First-principles data

Cu₂MgSiTe₄ (#121)
functional: optB88-vdW
lowest q = 0 optical phonon frequency ν_opt (minus sign if imaginary): 47.28 cm^-1